Simulation summary

- tetragonal NaBa4CuO10C2 in I-42m, no. 121: r2SCAN+SOC undoped Seebeck coefficient (900 K) -276 μV/K
- tetragonal Hg2CuBS4 in I-4, no. 82: HSE06+SOC undoped Seebeck coefficient (a, 900 K) -524 μV/K, undoped Seebeck coefficient (c, 900 K) -323 μV/K
- monoclinic titanium triselenide in P2_1/m, no. 11: HSE06+SOC undoped Seebeck coefficient (third, 300 K) -630 μV/K, undoped Seebeck coefficient (third, 600 K) -338 μV/K, undoped Seebeck coefficient (third, 900 K) -220 μV/K
- hexagonal Ba3As2P in P-62m, no. 189: r2SCAN+SOC (remark: The undoped crystal's own electrons and holes change the coefficient by 10 μV/K or more up to 10¹⁸ per cm³ at 600 K and up to 10²⁰ at 900 K, and the second set's often at heavier doping and lower temperature too. Those values, of which some even have their sign reversed, hang on the gap, and on giving electrons and holes the same relaxation time. r2SCAN usually makes a gap too narrow. HSE06 gives these bands a gap of 0.91 eV) undoped Seebeck coefficient (a, 600 K) -331 μV/K, undoped Seebeck coefficient (a, 900 K) -229 μV/K, undoped Seebeck coefficient (c, 300 K) -734 μV/K, undoped Seebeck coefficient (c, 600 K) -515 μV/K, undoped Seebeck coefficient (c, 900 K) -393 μV/K
- monoclinic Pd2GeO6 in C2/m, no. 12: r2SCAN+SOC undoped Seebeck coefficient (900 K) -530 μV/K
- D022 Ga3Nb: HSE06+SOC undoped Seebeck coefficient (300 K) -7 μV/K, undoped Seebeck coefficient (600 K) -1 μV/K, undoped Seebeck coefficient (900 K) 6 μV/K
- rhombohedral CrLa6O12 in R-3, no. 148: r2SCAN+SOC (remark: The undoped crystal's own electrons and holes change the coefficient by 10 μV/K or more up to 10¹⁹ per cm³ at 900 K, and the second set's often at heavier doping and lower temperature too. Those values hang on the gap, and on giving electrons and holes the same relaxation time. r2SCAN usually makes a gap too narrow. HSE06 gives these bands a gap of 2.03 eV; The holes are so heavy that they may hop rather than move in bands, which the calculation assumes) undoped Seebeck coefficient (a, 600 K) 736 μV/K, undoped Seebeck coefficient (a, 900 K) 539 μV/K, undoped Seebeck coefficient (c, 600 K) 537 μV/K, undoped Seebeck coefficient (c, 900 K) 449 μV/K
- rhombohedral ZrCaN2 in R-3m, no. 166: r2SCAN+SOC (remark: The undoped crystal's own electrons and holes change the coefficient by 10 μV/K or more up to 10¹⁸ per cm³ at 900 K, and the second set's often at heavier doping and lower temperature too. Those values hang on the gap, and on giving electrons and holes the same relaxation time. r2SCAN usually makes a gap too narrow. HSE06 gives these bands a gap of 1.38 eV) undoped Seebeck coefficient (600 K) -256 μV/K, undoped Seebeck coefficient (900 K) -206 μV/K
- monoclinic CuBaN in C2/c, no. 15: HSE06+SOC undoped Seebeck coefficient (third, 300 K) -556 μV/K, undoped Seebeck coefficient (third, 600 K) -318 μV/K, undoped Seebeck coefficient (third, 900 K) -245 μV/K
- tetragonal InCuPt2 in P4/mmm, no. 123: r2SCAN+SOC (remark: The undoped crystal's own electrons and holes change the coefficient by 10 μV/K or more up to 10²¹ per cm³ at 300 K, up to 10²¹ at 600 K and up to 10²¹ at 900 K, and the second set's often at heavier doping and lower temperature too. Those values hang on the overlap, and on giving electrons and holes the same relaxation time) undoped Seebeck coefficient (300 K) 1 μV/K, undoped Seebeck coefficient (600 K) 1 μV/K, undoped Seebeck coefficient (900 K) 1 μV/K
- tetragonal AlTlSe2 in I4/mcm, no. 140: HSE06+SOC undoped Seebeck coefficient (a, 600 K) 151 μV/K, undoped Seebeck coefficient (a, 900 K) 118 μV/K, undoped Seebeck coefficient (c, 600 K) -703 μV/K, undoped Seebeck coefficient (c, 900 K) -513 μV/K
- orthorhombic CdAg2GeS4 in Pna2_1, no. 33: r2SCAN+SOC undoped Seebeck coefficient (a, 900 K) -626 μV/K, undoped Seebeck coefficient (b, 900 K) -626 μV/K, undoped Seebeck coefficient (c, 900 K) -636 μV/K